Calculated properties

Within r2SCAN meta-GGA, TiTa2B2 [P4/mbm] is found to have a total magnetic moment per formula unit of 0.00 Bohr magnetons.

Bi6 Cs2 Sn2 Zn3 [I-43m] was studied in r2SCAN meta-GGA, where its total magnetic moment per formula unit equals 0.00 Bohr magnetons.

Cd1 Mn1 Sn1 [P4/nmm] was studied in r2SCAN meta-GGA (remark: not the ground state), where its total magnetic moment per formula unit equals 0.00 Bohr magnetons.

Within HSE06 hybrid DFT, KYMnWO6 [P21] (remark: the magnetic order is undecided) is found to have a total magnetic moment per formula unit of 0.00 Bohr magnetons.

As2 Mg2 Sr1 [P-3m1] was studied in r2SCAN+rVV10, where its total magnetic moment per formula unit equals 0.00 Bohr magnetons.

Within r2SCAN+U, Cl7 Tl3 U1 [P1] is found to have a total magnetic moment per formula unit of 2.00 Bohr magnetons.

Within r2SCAN+rVV10, Al1 Ge1 Li1 O4 [P6_422] is found to have a total magnetic moment per formula unit of 0.00 Bohr magnetons.

B2 Be19 C9 [P6_3mc] was studied in r2SCANh, where its total magnetic moment per formula unit equals 0.00 Bohr magnetons.

Nb2 Si2 Ta3 V1 [C2] was studied in GGA-PBE, where its total magnetic moment per formula unit equals 0.00 Bohr magnetons.

Ba2 F24 P1 V3 [P1] was studied in HSE06 hybrid DFT, where its total magnetic moment per formula unit equals 0.00 Bohr magnetons.

Hf1 N6 Ti5 [C2/m] was studied in r2SCAN meta-GGA, where its total magnetic moment per formula unit equals 0.00 Bohr magnetons.

thallium tellurite [Pna2_1] was studied in r2SCAN+rVV10, where its total magnetic moment per formula unit equals 0.00 Bohr magnetons.

Within r2SCAN meta-GGA, B1 Cu2 Nd1 S4 [P3_121] (remark: 4f moments left out) is found to have a total magnetic moment per formula unit of 0.00 Bohr magnetons.

tetragonal barium carbide was studied in PBE0, where its total magnetic moment per formula unit equals 0.00 Bohr magnetons.

Within r2SCAN meta-GGA, In2TeO6 [P42/mnm] is found to have a total magnetic moment per formula unit of 0.00 Bohr magnetons.

Co3BAsO7 [Cm] was studied in PBE+U, where its total magnetic moment per formula unit equals 0.00 Bohr magnetons.